{"compound": "α-Ti", "space_group": "P63/mmc", "system": "+4.5% shear strain between [11-20] and [1-100]", "method": "optB88-vdW", "frequency of the lowest Γ-point optical mode (negative values denote imaginary frequencies) [cm⁻¹]": 122.9}
{"compound": "ordered Cd0.25Zn0.75Se0.75Te0.25", "space_group": "No. 156", "system": "under uniaxial strain of +1.5% in the [11-20] direction", "method": "Stillinger-Weber (force field)", "frequency of the lowest Γ-point optical mode (negative values denote imaginary frequencies) [cm⁻¹]": 44.14}